Computed values

compound  functional  remark  result
Pm-3m PbTiO3(100) on I-42m Cu2WS4(001)  r2SCAN+rVV10  -  ideal work of separation (W_sep) 0.46 J/m²; smallest cross-interface atomic separation 2.85 Å; interfacial dipole shift 0.82 eV
rhombohedral SbI3(0001) deposited on rhombohedral GeSb2Te4(0001)  r2SCAN+rVV10  -  ideal work of separation (W_sep) 0.26 J/m²; smallest cross-interface atomic separation 4.08 Å; interfacial dipole shift -0.04 eV
TiO2(001) (brookite structure)/Ag(111) interface  r2SCAN+rVV10  this method failed a lab check: a work of adhesion's change between two substrates  separation work 0.78 J/m²; effective work of adhesion min(W_sep, 2γ_metal) 0.78 J/m²; contact angle 112 °
cubic TiN(100) deposited on fcc Co(111)  r2SCAN+rVV10  -  ideal work of separation (W_sep) 2.45 J/m²; smallest cross-interface atomic separation 2.04 Å; work function of TiN minus that of Co -2.34 eV
face-centered cubic Au(111) deposited on tetragonal TaRu(111), coincidence cell 2  r2SCAN+rVV10  -  ideal work of separation (W_sep) 3.59 J/m²; smallest cross-interface atomic separation 2.61 Å; work function of Au minus that of TaRu 0.665 eV
YAlO3(100) (orthorhombic perovskite type)/Au(111) interface  r2SCAN+rVV10  this method failed a lab check: a work of adhesion's change between two substrates  separation work 0.980 J/m²; effective work of adhesion min(W_sep, 2γ_metal) 0.976 J/m²; contact angle 102 °
R-3m Sr2NBr(10-14) on P-3m1 ZrS2(0001)  r2SCAN+rVV10  -  ideal work of separation (W_sep) 0.571 J/m²; smallest cross-interface atomic separation 2.97 Å; interfacial dipole shift -2.13 eV
hexagonal Mg(0001) deposited on tetragonal CuGaTe2(103)  r2SCAN+rVV10  this method failed a lab check: work of separation  ideal work of separation (W_sep) 1.00 J/m²
Nb2O5(110) (B-type pentoxide type)/Au(001) interface  r2SCAN+rVV10  this method failed a lab check: a work of adhesion's change between two substrates  separation work 0.70 J/m²; effective work of adhesion min(W_sep, 2γ_metal) 0.70 J/m²; contact angle 120 °
P41212 SiO2(001) on Pbca HfO2(001)  r2SCAN+rVV10  -  ideal work of separation (W_sep) 1.96 J/m²; smallest cross-interface atomic separation 1.67 Å; interfacial dipole shift 0.0685 eV
cubic Ca3SnO(100) deposited on tetragonal SrO2(001)  r2SCAN+rVV10  -  ideal work of separation (W_sep) 0.729 J/m²; smallest cross-interface atomic separation 2.22 Å; interfacial dipole shift 0.139 eV
R-3c Al2O3(11-23) on I-42d CaGeN2(110)  r2SCAN+rVV10  -  ideal work of separation (W_sep) 1.91 J/m²; smallest cross-interface atomic separation 1.79 Å; interfacial dipole shift 0.16 eV
hexagonal WC(11-20) deposited on fcc Cu(110), coincidence cell 4  r2SCAN+rVV10  -  ideal work of separation (W_sep) 3.40 J/m²; smallest cross-interface atomic separation 1.94 Å; work function of WC minus that of Cu 0.245 eV
rhombohedral InGaZnO4(11-20) deposited on monoclinic ScTaO4(010)  r2SCAN+rVV10  -  ideal work of separation (W_sep) 1.08 J/m²; smallest cross-interface atomic separation 2.01 Å; interfacial dipole shift -0.351 eV
NaCl-type InTe(111) deposited on rhombohedral Bi2Te3(0001)  r2SCAN+rVV10  this method failed a lab check: work of separation  ideal work of separation (W_sep) 0.55 J/m²
orthorhombic SrSn(111) deposited on tetragonal CdZnTe2(100) [zincblende (110)]  r2SCAN+rVV10  this method failed a lab check: work of separation  ideal work of separation (W_sep) 0.81 J/m²